Calculated properties

We ran r2SCAN+rVV10 on Sr2OBr2 (No. 72) and found that its unit cell volume is 537.8 Å³, its number of atoms in the cell is 20 and its volume per atom is 26.89 Å³.
We ran HSE06 on the cesium indium selenide CsInSe (No. 63) and found that its unit cell volume is 442.3 Å³ and its number of atoms in the cell is 12.
We ran rev-vdW-DF2 on the strontium aluminum gallium silicide SrAl2GaSi (No. 107) and found that its unit cell volume is 208.2 Å³ and its number of atoms in the cell is 10.
We ran r2SCANh on the radium yttrium niobium oxide Ra2YNbO6 (No. 225) and found that its unit cell volume (Z = 4) is 618.8 Å³.
When half-Heusler SnAuLu is calculated with optB88-vdW, the unit cell volume (12 atoms) is 295.1 Å³ and the volume per atom is 24.59 Å³.
When cubic double perovskite Sr2WCdO6 (Fm-3m) is calculated with r2SCAN, the unit cell volume (40 atoms) is 556.7 Å³ and the volume per atom is 13.92 Å³.
When AuIn8 intermetallic (No. 139) is calculated with PET-MAD-S 1.6 (machine-learned potential), the unit cell volume is 442.6 Å³ and the number of atoms in the cell is 18.
We ran PBE on Cd4GeS6 (Cc) and found that its unit cell volume is 1092 Å³ and its number of atoms in the cell is 44.